AgSb2TeS3 in R-3m was studied in r²SCAN+rVV10 (remark: has imaginary modes), where its most imaginary phonon frequency equals -33 cm-1 and its highest phonon frequency equals 306 cm-1.
AuPd2Ca3 in P4/mmm was studied in r²SCAN, where its formation energy equals -0.72 eV per atom.